Calculations on Fe3Ni3SbAs2 in P-62m with HSE06 (remark: not the ground state) yield a unit-cell volume of 129.8 Å³, a number of atoms in the cell of 9 and a volume per atom of 14.42 Å³. Calculations on Fe4PdAl5 in P4/mmm, No. 123 with r2SCAN yield a volume of the unit cell of 126.9 Å³ and a number of formula units Z of 1. With r²SCAN+rVV10, we obtain for Zr2AlSb2 in Imm2 a volume of the conventional unit cell (40 atoms) of 875.2 Å³. With r2SCAN, we obtain for La4Au2O in Fd-3m, No. 227 a unit cell volume (Z = 16) of 2888 Å³. With BEEF-vdW, we obtain for RuAsP in Pmn21, No. 31 a conventional cell volume of 96.38 Å³, a number of formula units Z of 2 and a volume per atom of 16.06 Å³. Calculations on BaSbO3 in R-3 with HSE06 yield a unit cell volume (hexagonal axes, 30 atoms) of 454.4 Å³ and a volume per atom of 15.15 Å³. With r2SCAN, we obtain for Rb3Y(BO3)2 in P-3m1 a conventional cell volume (12 atoms) of 192.7 Å³. Calculations on Sr2TiSnO6 in P4/mmm, No. 123 with rigid-ion Morse (force field) yield a unit cell volume (10 atoms) of 127.5 Å³ and a volume per atom of 12.75 Å³.